Calculated properties

formula, space group, method, remark, K/μ, speed of sound (longitudinal) [km s⁻¹], S-wave velocity V_S [km s⁻¹], average speed of sound [km s⁻¹], Debye temperature θ_D [K], amorphous limit of the lattice thermal conductivity [W/(m K)]
Tl2BaTe2, R-3m, r2SCAN+rVV10, -, 1.83, 2.51, 1.41, 1.57, 139, 0.26
hexagonal Zr4C3As, "P6_3/mmc, #194", DFT-r2SCAN, "metallic, and in good metals electrons carry most of the heat", 1.45, 7.49, 4.49, 4.96, 603, 1.5
hexagonal Sc2Zn6Si3, "P-62m, #189", DFT-r2SCAN, "metallic, and in good metals electrons carry most of the heat", 1.79, 5.65, 3.20, 3.56, 419, 1.0
cubic Ba12Pd6Bi, "Im-3, #204", DFT-r2SCAN, "metallic, and in good metals electrons carry most of the heat", 1.73, 2.42, 1.38, 1.53, 134, 0.25
tetragonal Sr5Pt2Ag, "I4/mcm, #140", DFT-r2SCAN, "metallic, and in good metals electrons carry most of the heat", 2.45, 2.85, 1.46, 1.64, 153, 0.32
triclinic ordered NiGe0.125Si0.875, "P-1, #2", DFT-r2SCAN, "metallic, and in good metals electrons carry most of the heat", 2.03, 6.78, 3.70, 4.12, 535, 1.5
Cs3Lu2Cl9, R-3c, r2SCAN+rVV10, -, 1.86, 2.74, 1.53, 1.70, 163, 0.33
monoclinic MgV6O15, "Cm, #8", r2SCAN+U, "metallic, and in good metals electrons carry most of the heat", 1.82, 6.10, 3.43, 3.82, 494, 1.4
Y2MgSn2, P4/mbm, DFT-r2SCAN, "metallic, and in good metals electrons carry most of the heat", 1.42, 4.80, 2.90, 3.20, 320, 0.66
orthorhombic Mg2Rh3Sn, "Cmmm, #65", DFT-r2SCAN, "metallic, and in good metals electrons carry most of the heat", 1.79, 5.48, 3.10, 3.45, 414, 1.1
Ba3Zn2Sn4, C2/m, DFT-r2SCAN, "metallic, and in good metals electrons carry most of the heat", 1.37, 3.66, 2.23, 2.46, 229, 0.44
monoclinic La2Cu2O5, "C2/m, #12", DFT-r2SCAN, -, 2.31, 5.58, 2.92, 3.27, 404, 1.1